Calculations on K3NbO4 [Imm2] with LDA yield a mean electron mass of 0.59 m_e.
Calculations on Cu3TaSe3Te [R3m] with vdW-DF-C09 yield a mean electron mass of 0.98 m_e.
With r²SCAN+U+rVV10, we obtain for K2InVCl6 [P-1] a mean electron mass of 4.00 m_e.
Calculations on C10H18O2 [C2] with r²SCAN+rVV10 yield a mean electron mass of 5.40 m_e.
Calculations on TlAgBeF4 [P21/m] with r²SCAN yield a mean electron mass of 1.20 m_e.
With r²SCAN, we obtain for ordered NaSe0.5S0.5 [P-6m2] a mean electron mass of 0.50 m_e.
With PBEsol+D3, we obtain for tetragonal CHN [I4mm] (at 1 GPa) (remark: doubtful) a mean electron mass of 1.20 m_e.
With WC, we obtain for LuScAl2O6 [R3] a mean electron mass of 3.86 m_e.
Calculations on CaSnF6 [P-31c] with r²SCAN+rVV10, without spin-orbit coupling, over all directions yield a mean electron mass of 0.72 m_e.
Calculations on Tl5AcSe4 [C2/m] with r²SCAN+rVV10 yield a mean electron mass of 0.33 m_e.
Calculations on ordered Cs0.4Rb0.6H [C2/m] with r²SCAN+rVV10 yield a mean electron mass of 0.55 m_e.
With r²SCAN-L, we obtain for CsO4I [F-43m] a mean electron mass of 0.66 m_e.
Calculations on YInCl4 [C2/c] with r²SCAN+rVV10 yield a mean electron mass of 2.00 m_e.
With r²SCAN, we obtain for Na3Cd2TcO6 [C2/m] a mean electron mass of 4.40 m_e.
Calculations on LiAgSe [Cmme] with r²SCAN (remark: doubtful) yield a mean electron mass of 0.32 m_e.
Calculations on Al6As5Sb [Pmm2] with r²SCAN (remark: doubtful) yield a mean electron mass of 0.29 m_e.